DFT results

an optimally tuned hybrid (PBE-based, with a spin-orbit correction) run on elpasolite caesium silver bismuth chloride finished: calculated excess of the least direct gap over the band gap, by the optimally tuned hybrid = 0.48 eV
an optimally tuned hybrid (PBE-based) run on LiAl(SO4)2 (lithium aluminium sulfate) [P-4] finished: calculated excess of the least direct gap over the band gap, by the optimally tuned hybrid = 0.00 eV, tuned share of exact exchange at short range = 46.8 %, spread of the Wannier function that it's tuned on = 2.76 Å²
an optimally tuned hybrid (PBE-based) run on Mg2H(BH4)3 [R32] finished: calculated excess of the least direct gap over the band gap, by the optimally tuned hybrid = 0.53 eV, tuned share of exact exchange at short range = 53.4 %, spread of the Wannier function that it's tuned on = 1.27 Å²
an optimally tuned hybrid (PBE-based, with a spin-orbit correction) run on Rb2AlS2I [Ama2] finished: calculated excess of the least direct gap over the band gap, by the optimally tuned hybrid = 0.08 eV
an optimally tuned hybrid (PBE-based, with a spin-orbit correction) run on NaSbF6 [R-3] finished: calculated excess of the least direct gap over the band gap, by the optimally tuned hybrid = 0.00 eV
an optimally tuned hybrid (PBE-based, with a spin-orbit correction) run on ZnInAlS4 [I-4] finished: calculated excess of the least direct gap over the band gap, by the optimally tuned hybrid = 0.00 eV
an optimally tuned hybrid (PBE-based, with a spin-orbit correction) run on MgZn3Se4 [Pmn21] finished: calculated excess of the least direct gap over the band gap, by the optimally tuned hybrid = 0.00 eV